Computed values

Crystal  Symmetry  Functional  Phonon contribution to the Helmholtz free energy (T = 50 K) [meV/atom]  Phonon contribution to the Helmholtz free energy (T = 100 K) [meV/atom]  Phonon contribution to the Helmholtz free energy (T = 200 K) [meV/atom]  Phonon contribution to the Helmholtz free energy (T = 298 K) [meV/atom]  Phonon contribution to the Helmholtz free energy (T = 600 K) [meV/atom]  Phonon contribution to the Helmholtz free energy (T = 1000 K) [meV/atom]
Na2BSO4F3  P-1  DFT-r2SCAN  86  84  74  57  -28  -192
monoclinic ordered Sb2Te1.5Se1.5  Cm, monoclinic  r²SCAN+rVV10  16  8  -23  -65  -241  -534
marcasite-type osmium ditelluride  -  DFT-r2SCAN  29  25  7  -23  -158  -397
triclinic CaAsP2  P-1, triclinic  DFT-r2SCAN  41  38  23  -2  -120  -334
monoclinic LiSrCoF6  P2_1/c, monoclinic  r²SCAN+U  50  47  35  13  -92  -288
orthorhombic Sr2Cu3O5  Cmmm, orthorhombic  DFT-r2SCAN  52  50  39  18  -83  -274
rhombohedral BaGe(BO3)2  R-3, rhombohedral  DFT-r2SCAN  98  97  89  75  4  -142
RbAsO2  Pbcm  DFT-r2SCAN  50  46  28  1  -120  -338
trigonal WMoSe3S  P3m1, trigonal  r²SCAN+rVV10  41  38  24  0.0  -114  -325
tetragonal Ba5OS4  I4, tetragonal  r²SCAN+rVV10  25  19  -5  -41  -193  -455
Mn2CrV3(PO4)6  P1  r²SCAN+U  91  90  83  69  -2  -149
triclinic CaCoP2O7  P-1, triclinic  r²SCAN+U  90  89  81  67  -8  -159
lizardite-1T (Mg3Si2O5(OH)4)  -  r²SCAN+rVV10  137  136  132  122  64  -61
tetragonal SrFeAlO4  I-4, tetragonal  r²SCAN+U  69  66  55  36  -57  -235
spinel CuTi2S4  -  DFT-r2SCAN  42  39  26  2  -110  -318
CsPSeS2  Immm  r²SCAN+rVV10  37  30  7  -26  -169  -417
rhombohedral CdInSbSe  R3m, rhombohedral  r²SCAN+rVV10  20  12  -17  -57  -225  -508
orthorhombic Ba2InGaSe5  Cmc2_1, orthorhombic  r²SCAN+rVV10  21  15  -12  -50  -211  -485
monoclinic Li5TaO5  C2/c, monoclinic  DFT-r2SCAN  73  73  66  53  -22  -177
rhombohedral ordered Mg0.8Zn0.2Se  R3m, rhombohedral  r²SCAN+rVV10  34  30  11  -19  -151  -385
churchite-(Y) (YPO4·2H2O)  -  r²SCAN+rVV10  160  159  153  142  81  -44
rock salt scandium nitride  Fm-3m, cubic  DFT-r2SCAN  71  70  65  53  -19  -171
monoclinic lithium manganese silicate  Pc, monoclinic  r²SCAN+U  82  81  75  62  -9  -156
rhombohedral AlCrF6  R-3, rhombohedral  r²SCAN+U  67  66  59  44  -37  -200
tetragonal NiRhTeO6  P4_2nm, tetragonal  r²SCAN+U  74  73  66  53  -22  -176
reedmergnerite (NaSi3BO8)  -  DFT-r2SCAN  103  102  96  84  20  -115
monoclinic Bi10Mo3O24  C2, monoclinic  DFT-r2SCAN  55  51  35  11  -101  -306
Sr5Sn2As6  Pbam  r²SCAN+rVV10  23  17  -7  -44  -198  -463
rhombohedral CuScOS  R-3m, rhombohedral  DFT-r2SCAN  48  46  33  11  -96  -295
GeV4Se4S4  F-43m  DFT-r2SCAN  40  37  22  -3  -120  -334
rhombohedral magnesium sulfide  R3m, rhombohedral  DFT-r2SCAN  46  44  31  10  -97  -297
hexagonal Ba3Ga2Al3  P6_3/mmc, hexagonal  DFT-r2SCAN  23  17  -9  -46  -203  -472